Task: estimate the DFT-PBEsol result for orthorhombic TiLiNO (space group Pmmn, #59) (remark: doubtful).
Answer: relative permittivity εr (electronic contribution, averaged over directions) 8.904 and directionally averaged long-wavelength refractive index 2.984

Q: What does DFT-PBEsol give for Rb3GaF6 (space group P-1)?
A: The relative permittivity εr (electronic contribution, averaged over directions) is 2.147 and the directionally averaged long-wavelength refractive index is 1.465.

Task: estimate the DFT (r2SCAN) result for tetragonal CsPbBr3 (caesium lead bromide) (space group I4/mcm, #140) ((110) in-plane biaxial strain of +0.8%).
Answer: relative permittivity εr (electronic contribution, averaged over directions) 3.992 and directionally averaged long-wavelength refractive index 1.998

Task: estimate the DFT (r2SCAN) result for monoclinic ordered Al0.5Sc0.5N (space group C2/m, #12) ((100) biaxial strain, ε∥ = +3%, ε⊥ = 0).
Answer: relative permittivity εr (electronic contribution, averaged over directions) 7.276 and directionally averaged long-wavelength refractive index 2.697

Q: What does N12 give for tetragonal Bi2SrBaNa2 (space group P-4m2, #115) (remark: doubtful)?
A: The relative permittivity εr (electronic contribution, averaged over directions) is 9.027 and the directionally averaged long-wavelength refractive index is 3.005.

Q: What does r2SCAN+D3(BJ) give for monoclinic BiAg2SbO4 (space group C2, #5)?
A: The relative permittivity εr (electronic contribution, averaged over directions) is 5.598 and the directionally averaged long-wavelength refractive index is 2.366.

Task: estimate the r2SCAN+D3(BJ) result for tetragonal Li3AsO4 (lithium orthoarsenate) (space group I-42m, #121).
Answer: relative permittivity εr (electronic contribution, averaged over directions) 2.682, directionally averaged long-wavelength refractive index 1.638 and birefringence Δn (ne − no) 0.009

Q: What does DFT-PBEsol give for monoclinic TiHfZnMgN4 (space group P2/m, #10) (remark: doubtful)?
A: The relative permittivity εr (electronic contribution, averaged over directions) is 10.92 and the directionally averaged long-wavelength refractive index is 3.304.